Calculations on Mg3N2 (P-3m1) with PET-MAD-S 1.6 (machine-learned potential) yield a cell volume (Z = 1) of 57.04 Å³. Calculations on SiGe3S4 (C2) with r2SCAN+D3(BJ) yield a unit cell volume of 405.9 Å³, a number of formula units Z of 2 and a volume per atom of 25.37 Å³. With r2SCAN+SOC, we obtain for Nb10Pb7 (P-31m) a volume of the unit cell of 359.0 Å³ and a number of formula units Z of 1. With DFT (r2SCAN), we obtain for Sr6Mg7H26 (C2/m) a unit cell volume of 922.0 Å³ and a number of formula units Z of 2. Calculations on NaMo3Se3 (P63/m) with SevenNet-0+D3(BJ) (machine-learned potential) yield a cell volume (Z = 2) of 276.1 Å³. Calculations on La2SeO (P4/mmm) with DFT-PBEsol yield a unit cell volume of 90.73 Å³ and a number of formula units Z of 1. Calculations on ZrMoN2 (P-6m2) with DFT-PBEsol yield a volume of the unit cell of 50.25 Å³, a number of atoms in the cell of 4 and a volume per atom of 12.56 Å³. Calculations on PtCoOSe (R3m) with DFT-PBEsol yield a conventional cell volume (hexagonal axes) of 161.6 Å³ and a number of atoms in the cell of 12. With DFT (r2SCAN), we obtain for Cr2Fe3GaGe (Cmmm) a volume of the conventional unit cell (28 atoms) of 366.8 Å³ and a volume per atom of 13.10 Å³. With r2SCAN+D3(BJ), we obtain for Hf4InGaO2 (P-6m2) a cell volume (8 atoms) of 125.9 Å³. Calculations on K2Mg8Cd9 (R-3m) with DFT (r2SCAN) yield a unit-cell volume (hexagonal axes, Z = 3) of 1383 Å³ and a volume per atom of 24.27 Å³. Calculations on CuSbSn (R-3m) with PET-OMat-S (machine-learned potential) (remark: doubtful: it relaxed to a cell whose proportions differ from the given one's by over 8%) yield a cell volume V (hexagonal axes) of 421.8 Å³, a number of formula units Z of 6 and a volume per atom of 23.44 Å³. Calculations on Mg2Rh3Ge (P-3m1) with DFT-PBEsol yield a unit cell volume of 83.58 Å³ and a number of atoms in the cell of 6. With DFT (r2SCAN), we obtain for Ca3GeN3 (R-3) a volume of the unit cell (hexagonal axes, 42 atoms) of 677.5 Å³ and a volume per atom of 16.13 Å³. Calculations on ZrTi2Ni3As (Pmmn) with DFT (r2SCAN) yield a volume of the unit cell (Z = 2) of 198.7 Å³. With DFT (r2SCAN), we obtain for Ba2CrVSO5 (I4mm) (remark: not the ground state) a volume of the conventional unit cell (Z = 2) of 279.1 Å³ and a volume per atom of 13.95 Å³. Calculations on MnRhSb (P4/nmm) with DFT (r2SCAN) yield a unit cell volume of 110.3 Å³ and a number of formula units Z of 2. Calculations on MgTeSe4 (P2/c) with DFT (r2SCAN) yield a conventional cell volume (Z = 2) of 327.5 Å³ and a volume per atom of 27.29 Å³. Calculations on Sr2CuPdO4 (P4/mmm) with r2SCAN+U yield a cell volume of 109.0 Å³, a number of formula units Z of 1 and a volume per atom of 13.63 Å³. Calculations on Cu2Ge (P-62m) with DFT (r2SCAN) yield a unit-cell volume of 124.7 Å³, a number of formula units Z of 3 and a volume per atom of 13.86 Å³. Calculations on Hf3Se5Te (P3m1) with rVV10 yield a cell volume V (9 atoms) of 240.0 Å³. With PET-OMat-S (machine-learned potential), we obtain for PrTaTe (P4/nmm) a unit cell volume (Z = 2) of 149.5 Å³. Calculations on TaRhCo2 (P4/mmm) with DFT-PBEsol yield a conventional cell volume of 50.02 Å³, a number of atoms in the cell of 4 and a volume per atom of 12.51 Å³. Calculations on samarium oxymolybdate (Sm2MoO6) (C2/c) with DFT (r2SCAN) yield a volume of the conventional unit cell (Z = 8) of 972.7 Å³.